According to CHGNet 0.3.0 (machine-learned potential), CoCu3Ni4O8 (space group R-3m) has a volume of the unit cell (hexagonal axes) of 531.0 Å³, a number of atoms in the cell of 48 and a volume per atom of 11.06 Å³.
According to PBE, AsIn5Sb4 (space group R3m) has a unit cell volume (hexagonal axes) of 1054 Å³ and a number of formula units Z of 3.
According to PBEsol, AlPdZn (space group F-43m) has a cell volume (12 atoms) of 201.7 Å³.
According to PET-MAD-S 1.6 (machine-learned potential), AgAu5In4Sb4 (space group P-1) has a volume of the unit cell (Z = 1) of 338.8 Å³.
At the r²SCAN level, Co16Ni13 (space group I-43m) shows a volume of the unit cell (Z = 2) of 628.1 Å³ and a volume per atom of 10.83 Å³.
According to r2SCAN+rVV10, CdFIn3O5 (space group I212121) has a volume of the unit cell of 1069 Å³ and a number of atoms in the cell of 80.
According to AM05, CMoNNb (space group P3m1) has a cell volume V of 42.09 Å³, a number of formula units Z of 1 and a volume per atom of 10.52 Å³.
At the r²SCAN level, Ag2Al3Ba (space group P6/mmm) shows a unit-cell volume of 128.9 Å³, a number of formula units Z of 1 and a volume per atom of 21.49 Å³.